DFT results

| formula | space group | functional | result |
|---|---|---|---|
| BiIn$_{3}$Mg$_{4}$ | Pmma, orthorhombic | r²SCAN | nearest neighbours (Mg–In) 3.13 Å; nearest neighbours (Mg–Bi) 3.21 Å |
| In$_{2}$Se$_{3}$ | I4$_{1}$/amd, tetragonal | r2SCAN+rVV10 | nearest neighbours (In–Se) 2.60 Å |
| spiroffite-type Co$_{2}$Te$_{3}$O$_{8}$ | - | r2SCAN+U | nearest neighbours (Te–O) 1.88 Å; nearest neighbours (Co–O) 2.03 Å |
| MnC₄H₄O₄·4H₂O | P1̄, #2 | r2SCAN+U+rVV10 | nearest neighbours (H–O) 0.98 Å; nearest neighbours (H–C) 1.09 Å; nearest neighbours (C–O) 1.25 Å; nearest neighbours (Mn–O) 2.13 Å |
| RhZrGe | Pnma, orthorhombic | r²SCAN | nearest neighbours (Rh–Ge) 2.49 Å; nearest neighbours (Zr–Ge) 2.82 Å |
| Os$_{2}$NaCs$_{3}$O$_{8}$ | P$\bar{3}$m1, trigonal | r²SCAN | nearest neighbours (Os–O) 1.77 Å; nearest neighbours (Na–O) 2.51 Å; nearest neighbours (Cs–O) 2.93 Å |
| C$_{12}$H$_{8}$FN$_{3}$ | P$\bar{1}$, triclinic | r2SCAN+rVV10 | nearest neighbours (C–H) 1.08 Å; nearest neighbours (C–N) 1.30 Å; nearest neighbours (C–F) 1.35 Å; nearest neighbours (N–N) 1.35 Å; nearest neighbours (C–C) 1.37 Å |
| CuNiZr$_{4}$P$_{2}$ | Pm, monoclinic | r²SCAN | nearest neighbours (Ni–P) 2.30 Å; nearest neighbours (Cu–P) 2.33 Å; nearest neighbours (Zr–Ni) 2.68 Å; nearest neighbours (Zr–P) 2.69 Å |
| Mn$_{2}$Ca$_{2}$O$_{5}$ | Pbam, orthorhombic | r2SCAN+U | nearest neighbours (Mn–O) 1.87 Å; nearest neighbours (Ca–O) 2.40 Å |
| U$_{2}$CsO$_{4}$F$_{5}$ | Cmcm, orthorhombic | r²SCAN | nearest neighbours (U–O) 1.77 Å; nearest neighbours (U–F) 2.28 Å; nearest neighbours (Cs–F) 3.17 Å |
| RhNiB | F$\bar{4}$3m, cubic | r²SCAN | nearest neighbours (Ni–B) 2.18 Å; nearest neighbours (Rh–B) 2.18 Å |
| MnAg$_{2}$SiSe$_{4}$ | I$\bar{4}$2m, tetragonal | r2SCAN+rVV10 | nearest neighbours (Si–Se) 2.29 Å; nearest neighbours (Mn–Se) 2.55 Å; nearest neighbours (Ag–Se) 2.62 Å |
| Ta$_{3}$Ca$_{2}$Li$_{2}$O$_{10}$ | I4/mmm, tetragonal | r²SCAN | nearest neighbours (Ta–O) 1.88 Å; nearest neighbours (Li–O) 2.06 Å; nearest neighbours (Ca–O) 2.52 Å |
| Tc$_{3}$Np$_{2}$Si$_{4}$ | P2$_{1}$/c, monoclinic | r²SCAN | nearest neighbours (Tc–Si) 2.42 Å; nearest neighbours (Np–Si) 2.93 Å |
| Er3SiO4(SeO3)2F | Pnna | r²SCAN | nearest neighbours (Si–O) 1.63 Å; nearest neighbours (Se–O) 1.70 Å; nearest neighbours (Er–F) 2.17 Å; nearest neighbours (Er–O) 2.18 Å |
| PdCo$_{2}$Y$_{3}$ | P4/mmm, tetragonal | r²SCAN | nearest neighbours (Y–Co) 2.91 Å; nearest neighbours (Y–Pd) 3.01 Å |